With r²SCAN, we obtain for Cs2NaLiGe2F12 [No. 5] a cell volume V of 635.7 Å³ and a number of formula units Z of 2.

Calculations on La2PbHfO6 [No. 148] with GGA-PBEsol yield a cell volume V (hexagonal axes, 30 atoms) of 476.8 Å³ and a volume per atom of 15.89 Å³.

With GGA-PBEsol, we obtain for CuPt-ordered Ga2PAs a cell volume V (hexagonal axes, 12 atoms) of 260.3 Å³.

With r²SCAN, we obtain for Ti2CoB2 [No. 127] a cell volume V (Z = 2) of 104.0 Å³.